Computed values

Crystal; Symmetry; Method; Enthalpy of formation [eV/atom]
UTc2; Cmcm; r²SCAN; -0.07